[DFT-r2SCAN] intermetallic MnPd2Ag in No. 123: intraband plasma frequency = 4.06 eV, root-mean-square Fermi velocity = 5.38 ×10⁵ m/s, electrical resistivity times electron MFP = 19.1 ×10⁻¹⁶ Ω m², lowest Drude plasma frequency = 4.03 eV, largest principal plasma frequency = 4.12 eV, electrical resistivity times electron mean free path (ρ·λ) for transport along the best axis = 18.9 ×10⁻¹⁶ Ω m²